DFT results

r2SCAN gives monoclinic MgNiZn8O10 [Cm, no. 8] (remark: another spin order may be lower) a magnetic moment per formula unit of 2.02 μB.
MGGAC gives BaFe2O6 [P-31m] (remark: not the ground state) a total magnetic moment of 5.99 μB/formula unit.
PBEsol predicts that hexagonal Mg2NiSi [P6_3/mmc, no. 194] has a magnetic moment of 0.00 μB per formula unit.
PBE gives UCu4In [F-43m] a net magnetic moment of 0.00 μB per formula unit.